Calculated properties

Crystal	Space group	Theory	Remark	Total spin moment [μB per formula unit]
Ti₄TaN₅	I4/m	r²SCAN	-	0.00
Ni3Ag3O4	R-3m	PBEsol+SOC	another spin order may be lower	1.05